When Mn2Ir (space group I41/amd) is calculated with DFT (r2SCAN), the G is 105 GPa and the Young's modulus E is 259 GPa.

When Ir3 Ni5 (space group #65) is calculated with DFT (r2SCAN), the magnetisation μ0M is 0.33 T and the spin polarisation at the Fermi level is -12 %.

We ran hybrid DFT (HSE06) on AlNbO4 (space group Pnc2) (+1.6% uniaxial strain along [100]) and found that its min. optical phonon freq. at Γ (imag. as negative) is 148.3 cm⁻¹.

We ran r2SCAN with HSE06 band edges on a NbAu2 contact to GaN(10-10) (remark: this method failed its lab check) and found that its n-type Schottky barrier is 0.70 eV and its p-type Schottky barrier is 2.45 eV.

When N replacing O (N_O) in pseudowollastonite (CaSiO3) (space group #15) (site 8f at 0.11 0.33 0.12) is calculated with r2SCAN with HSE06 band edges (remark: further charges may be stable), the zero-phonon energy for electron capture at a centre of charge 0 is 4.28 eV, the dFC (electron capture, initial charge state 0) is 1.37 eV, the mean phonon energy Eph for capture of an electron by the 0 charge state is 79 meV, the lower-bound Huang-Rhys factor for capture of an electron by the defect with charge 0 is 17.3 and the PL peak position for radiative electron capture by the 0 charge state is 2.91 eV.

We ran DFT (r2SCAN) on Ga1 Ni2 Sb1 Zr2 (space group #122) and found that its average electron effective mass is 0.69 m0.

When ScRuPtSn (space group I-4m2) is calculated with hybrid DFT (HSE06), the electronic DOS in a window of about ±0.4 eV centered on the Fermi energy is 0.205 states/eV per atom.

When F6 K2 Rb3 Tl1 (space group #12) is calculated with DFT (r2SCAN), the average electron effective mass is 1.00 m0.

When Mg1 Pt1 Sr1 (space group #129) is calculated with DFT (r2SCAN), the unscreened free-electron (Drude) plasma energy is 3.85 eV, the smallest eigenvalue of the unscreened plasma frequency tensor is 2.79 eV, the lowest-energy plasmon is 6.78 eV, the negative of the ratio of the real to the imaginary part of the permittivity at 633 nm is 0.89, the fraction of incident sunlight absorbed by an opaque specimen is 40 % and the luminous transmittance of a 10 nm thick film is 42 %.

When As1 O4 Ta1 (space group #8) is calculated with HSE06+BSE, the binding energy of the lowest zero-momentum exciton is 0.459 eV and the n(589 nm) with excitonic effects is 2.282.

We ran r2SCAN+rVV10 on double perovskite Sr2YTaO6 and found that its formation energy per atom is -3.53 eV atom⁻¹.

When Ca2AgCuS2F2 (space group P-4m2) (on the lattice of Sr2AgCuS2F2) is calculated with DFT (r2SCAN), the average electron effective mass is 0.33 m0.

When B4 Fe9 Ir3 (space group #6) is calculated with DFT (r2SCAN), the ρλ along the worst axis is 21.8 ×10⁻¹⁶ Ω m² and the spin polarization P of the electric current is 38 %.

When S3 Yb2 (space group #167) is calculated with DFT (r2SCAN), the nearest-neighbour Yb–S distance is 2.68 Å.

When Ag2 Se4 Sn1 Sr1 (space group #23) is calculated with r2SCAN+SOC (remark: The undoped crystal's own electrons and holes change the coefficient by 10 μV/K or more up to 10¹⁸ per cm³ at 300 K, up to 10¹⁹ at 600 K and up to 10¹⁹ at 900 K, and the second set's often at heavier doping and lower temperature too. Those values hang on the gap, and on giving electrons and holes the same relaxation time. r2SCAN usually makes a gap too narrow. HSE06 gives these bands a gap of 0.62 eV), the intrinsic thermopower at 300 K is -47 μV/K, the intrinsic thermopower at 600 K is -21 μV/K and the intrinsic thermopower at 900 K is 8 μV/K.

When amorphous Zr70B30 is calculated with DFT (r2SCAN) (remark: a learned potential made the glass), the Kubo–Greenwood electrical resistivity at 300 K is 186 uOhm cm.

When La2PtSn4 (space group Amm2) is calculated with DFT (r2SCAN), the nearest-neighbour Pt–Sn distance is 2.61 Å, the shortest Sn–Sn bond length is 2.89 Å and the nearest-neighbour La–Sn distance is 3.34 Å.

When Cu1 P2 Sc1 (space group #129) is calculated with DFT (r2SCAN), the avg. Im ε_inter for λ from 800 to 2500 nm is 19.

We ran DFT (r2SCAN) on Tb3Co2Ge4 (space group C2/m) and found that its main component Vzz of the EFG tensor at Co is 4.78 ×10²¹ V/m², its Co-site field-gradient asymmetry parameter is 0.86, its absolute value of the nuclear quadrupole coupling constant of cobalt is 48.6 MHz and its highest nuclear quadrupole resonance frequency of cobalt is 9.58 MHz.

We ran Boltzmann equation in PET-MAD, on a structure that the potential relaxed and DFT didn't on Be5 Cd1 Pd2 Te8 (space group #115) (temperature: 300) and found that its directionally averaged lattice contribution to the thermal conductivity at 300 K (MLFF + BTE) is 6.87 W/(m K), its lattice thermal conductivity along the most conductive direction at 300 K from the Boltzmann transport equation with a machine-learned potential is 9.45 W/(m K), its κL along the lowest-κ direction at 300 K (MLIP, BTE) is 1.72 W/(m K), its max-to-min anisotropy ratio of the phonon thermal conductivity at 300 K from BTE calculations with a machine-learned force field is 5.51, its Tr(κL)/3 of the isotope-pure crystal at 300 K from the phonon Boltzmann equation with an ML interatomic potential is 7.51 W/(m K) and its avg. phonon linewidth/frequency (300 K, BTE, ML potential) is 0.80 %.

We ran r2SCAN+rVV10 with HSE06 band edges on As replacing Te (As_Te) in Ge1 Te4 Zr1 (space group #36) (site 4a at 0 0.48 0.47, in the growth that favours it most) and found that its formation energy (charge 0, Fermi level at VBM) is 0.76 eV, its formation energy (charge -1, Fermi level at VBM) is 0.79 eV and its formation energy (charge -3, Fermi level at VBM) is 2.85 eV.

When vacancy-ordered double perovskite Rb2PbCl6 (space group Fm-3m) (on the lattice of Rb2PoCl6) is calculated with DFT (r2SCAN), the mean nearest-neighbor separation is 2.797 Å and the avg. NN distance at the Pb site (6 neighbors) is 2.544 Å.

We ran DFT (r2SCAN) on Ge1 Mn1 O4 (space group #13) and found that its average volume per atom is 9.2 Å³ per atom.

We ran r2SCAN+rVV10 on Ca1 I4 Yb1 (space group #10) and found that its hole effective mass along the b axis is 28 m0.

We ran DFT (r2SCAN) on the (10-10) surface of BaSrZn2O2Se2 (space group P3m1) (ending in half a plane of Zn2O2 over BaSe and, on the other side, ending in half a plane of Zn2O2 over SrSe) and found that its average surface energy is 0.47 J m⁻² and its directionally averaged mean tensile surface stress f is 0.3 N/m.

When Ti3Nb3Ir2 (space group Pmm2) is calculated with HISS, the theoretical bandgap is 0.00 eV.

When Co3 Cs2 F12 Ni1 (space group #12) is calculated with r2SCAN+U shifted to the HSE06 gap, the refractive index extrapolated to infinite wavelength is 1.63, the ε∞ is 2.66, the refractive index n (λ = 589 nm) is 1.74, the long-wavelength birefringence is 0.096, the double refraction for 589 nm light is 0.195 and the optical absorption edge at 1 μm⁻¹ (direct transitions only) is 2.25 eV.

When neutral antisite Te on the S sublattice (Te_S) in Mg2 S1 Te1 (space group #122) (32-atom cell, from the pure elements) is calculated with PET-MAD-S 1.6+D3(BJ) (machine-learned potential), the ΔEf is 1.48 eV.

We ran r2SCAN+rVV10 on I6 Pu1 Rb1 (space group #12) and found that its DOS at the Fermi level (SOC included) is 0.65 per eV per atom.

When Ba1 Pd2 Se4 (space group #11) is calculated with r2SCAN+SOC (remark: The undoped crystal's own electrons and holes change the coefficient by 10 μV/K or more up to 10¹⁸ per cm³ at 600 K and up to 10¹⁹ at 900 K, and the second set's often at heavier doping and lower temperature too. Those values, of which some even have their sign reversed, hang on the gap, and on giving electrons and holes the same relaxation time. r2SCAN usually makes a gap too narrow. HSE06 gives these bands a gap of 1.09 eV), the intrinsic thermopower at 600 K is -296 μV/K and the intrinsic thermopower at 900 K is -247 μV/K.

When P1 Rb2 Sb1 Sn2 (space group #156) is calculated with r2SCAN+rVV10 shifted to the HSE06 gap, the refractive index extrapolated to infinite wavelength is 3.13, the ε∞ is 9.80, the refractive index n (λ = 589 nm) is 3.88, the long-wavelength birefringence is 0.345, the double refraction for 589 nm light is 1.310 and the optical absorption edge at 1 μm⁻¹ (direct transitions only) is 0.74 eV.

When C1 Cr1 K1 O7 P1 (space group #4) is calculated with r2SCAN+U, the magnetic Curie temperature is 19 K, the mean-field ordering temperature is 44 K, the Weiss constant θ is 44 K, the spin wave (SW) bandwidth WSW is 21 meV, the spin stiffness D is 14 meV Å² and the exchange stiffness A is 0.08 pJ/m.